{"compound": "RbBaGaBi2", "space_group": "No. 12", "method": "DFT-r2SCAN", "total magnetic moment [μB/formula unit]": 0.00}
{"compound": "Rh3Ga2Sn", "space_group": "No. 123", "method": "DFT-r2SCAN", "total magnetic moment [μB/formula unit]": 0.00}